Simulation summary

According to HSE06+D3(BJ), CdSe in Fm-3m has an energy relative to the NiAs type structure of -33.37 meV/atom.